DFT results

r2SCAN+rVV10 gives Y3Sb2Se (Immm) an E<sub>hull</sub> of 0.0 meV/atom, an E<sub>coh</sub> of 5.19 eV/atom, a DOS(E<sub>F</sub>) of 0.28 per eV per atom, an unrenormalized Sommerfeld coefficient γ<sub>0</sub> of 3.96 mJ/(mol K²), a ρ<sub>calc</sub> of 5.91 g/cm³ and a formation energy with SOC of -1.635 eV/atom.
r²SCAN gives La<sub>2</sub>LiO<sub>6</sub>V (P-1) a constant-volume heat capacity at 50 K of 32 J/(mol K), a constant-volume heat capacity at 100 K of 85 J/(mol K), a constant-volume heat capacity at 200 K of 156 J/(mol K), a constant-volume heat capacity at 298 K of 192 J/(mol K), a constant-volume heat capacity at 600 K of 231 J/(mol K) and a constant-volume heat capacity at 1000 K of 242 J/(mol K).
r2SCAN+U predicts that HMnNiO<sub>3</sub> (Cmc2<sub>1</sub>) has a phonon entropy S<sub>ph</sub>(50 K) of 3.0 J/(mol K), a phonon entropy S<sub>ph</sub>(100 K) of 16.2 J/(mol K), a phonon entropy S<sub>ph</sub>(200 K) of 52.8 J/(mol K), a phonon entropy S<sub>ph</sub>(298 K) of 87.0 J/(mol K), a phonon entropy S<sub>ph</sub>(600 K) of 166.2 J/(mol K) and a phonon entropy S<sub>ph</sub>(1000 K) of 233.4 J/(mol K).
r²SCAN gives PuRuSi (Pnma) an E<sub>hull</sub> of 0.0 meV/atom, an E<sub>coh</sub> of 5.45 eV/atom, a DOS(E<sub>F</sub>) of 0.64 per eV per atom, an unrenormalized Sommerfeld coefficient γ<sub>0</sub> of 4.50 mJ/(mol K²), a ρ<sub>calc</sub> of 11.62 g/cm³ and a formation energy with SOC of -0.743 eV/atom.
PBEsol+DMFT gives GeVW (P4/nmm) a Sommerfeld parameter γ of 10.305 mJ/(mol K²).
r2SCAN+rVV10 predicts that amorphous Ti<sub>0.78</sub>Hf<sub>0.22</sub>O<sub>2</sub> (remark: a learned potential made the glass) has a S<sub>vib</sub> at T = 300 K of 2.10 k_B per atom and a zero-point vibrational energy of 73.6 meV/atom.
r²SCAN gives Ca<sub>2</sub>LuSe<sub>3</sub> (P-3m1) an E<sub>hull</sub> of 18 meV/atom, an E<sub>coh</sub> of 4.81 eV/atom, a DOS(E<sub>F</sub>) of 0.22 per eV per atom, an unrenormalized Sommerfeld coefficient γ<sub>0</sub> of 3.12 mJ/(mol K²) and a ρ<sub>calc</sub> of 5.57 g/cm³.
PBEsol+DMFT gives CdK<sub>2</sub>NiS<sub>4</sub>Sr (Cm) a Sommerfeld parameter γ of 59.220 mJ/(mol K²).